- Sb4As2Te3 (P-1): r2SCAN+rVV10 net moment per formula unit 0.00 μB
- ScAuSi (P-6m2): r2SCAN net moment per formula unit 0.00 μB
- AuAg3Cs4I8 (Pm): r2SCAN+rVV10 net moment per formula unit 0.00 μB
- anti-bixbyite Mg3N2: r2SCANh net moment per formula unit 0.00 μB
- quartz-type GaAsO4: r2SCAN+rVV10 net moment per formula unit 0.00 μB
- TiRbF5 (P4/m): r2SCAN net moment per formula unit 0.00 μB
- ZrMn3Cs2F12 (R-3m): PBE+U (remark: another spin order may be lower) net moment per formula unit 5.00 μB
- TiNi2Si2 (I4/mmm): r2SCAN (remark: the magnetic order is undecided) net moment per formula unit 0.36 μB
- SrBiO3 (P42/n): r2SCAN net moment per formula unit 0.00 μB
- SnNi2As (Pbcm): r2SCAN+rVV10 net moment per formula unit 0.00 μB
- Ga2BeO4 (R-3): r2SCAN net moment per formula unit 0.00 μB
- SeO4 (C2/c): r2SCAN+D3(BJ) (remark: not the ground state) net moment per formula unit 2.0 μB
- V2MnPbK2O8 (P-3m1): LAK (remark: another spin order may be lower) net moment per formula unit 5.00 μB
- K3BAs2 (P42/mnm): SCAN net moment per formula unit 0.00 μB
- Pr3Tb3Al2Br6 (Fmmm): vdW-DF2 (remark: 4f moments left out) net moment per formula unit 0.00 μB
- Pd9Zr3K2P7 (P-6): r2SCAN+rVV10 net moment per formula unit 0.00 μB
- In4SbAs3 (P-43m): r2SCAN+rVV10 net moment per formula unit 0.00 μB
- Ga9Cd2Ca3 (Immm): r2SCAN net moment per formula unit 0.00 μB
- GaAg2Mn3O8 (P2/c): r2SCAN (remark: another spin order may be lower) net moment per formula unit 10.00 μB
- OsW5NbTa2 (C2/m): r2SCAN net moment per formula unit 0.00 μB
- Ac3LaSi3 (R3c): HSEsol net moment per formula unit 0.00 μB
- AlGaCu (R-3m): r2SCAN net moment per formula unit 0.00 μB
- NiRhMnHf (F-43m): LDA (remark: another spin order may be lower) net moment per formula unit 4.20 μB
- chalcopyrite ZnGeN2: HSE06 net moment per formula unit 0.00 μB
- BiKO2 (P3121): r2SCAN net moment per formula unit 0.00 μB
- CaAl2Te4 (I-4): HSEsol net moment per formula unit 0.00 μB
- Co5Nb (P4/mmm): r2SCAN net moment per formula unit 5.70 μB
- Pt2Mo3Fe3 (R32): r2SCAN (remark: doubtful: it relaxed to a cell whose proportions differ from the given one's by over 8%; another spin order may be lower) net moment per formula unit 7.05 μB
- MoBiF6 (R-3): WC net moment per formula unit 3.00 μB
- D03-ordered AlFe3: LDA net moment per formula unit 6.07 μB
- PdSO4 (Im-3m): r2SCAN net moment per formula unit 0.00 μB
- TiAu2 (I4/mmm): AM05 net moment per formula unit 0.00 μB